{"compound": "W5B6", "space_group": "P6_3/mmc", "method": "r²SCAN", "volume of the conventional unit cell [Å³]": 240.0, "number of formula units Z": 2}
{"compound": "HfScLaBaO6", "space_group": "R3", "method": "SevenNet-0 (machine-learned potential)", "volume of the conventional unit cell (hexagonal axes) [Å³]": 464.7, "number of atoms in the cell": 30}
{"compound": "VReO6", "space_group": "P1", "method": "r²SCAN", "volume of the conventional unit cell [Å³]": 99.04, "number of formula units Z": 1}
{"compound": "PtBa4", "space_group": "Pm-3m", "method": "MS-B86bl", "volume of the conventional unit cell [Å³]": 263.8, "number of atoms in the cell": 5}
{"compound": "TaTlKBr6", "space_group": "P-31c", "method": "r²SCAN+rVV10", "volume of the conventional unit cell [Å³]": 632.7, "number of formula units Z": 2, "volume per atom [Å³]": 35.15}
{"compound": "B7Bi3As2Sb2", "space_group": "R3m", "method": "PET-MAD-S 1.6 (machine-learned potential)", "volume of the conventional unit cell (hexagonal axes, 42 atoms) [Å³]": 749.7}
{"compound": "CuIr", "space_group": "R-3m", "method": "GGA-PBE", "volume of the conventional unit cell (hexagonal axes, Z = 3) [Å³]": 80.89, "volume per atom [Å³]": 13.48}
{"compound": "tin ditelluride", "space_group": "I4/mmm", "method": "r²SCAN+rVV10", "volume of the conventional unit cell [Å³]": 378.9, "number of formula units Z": 4}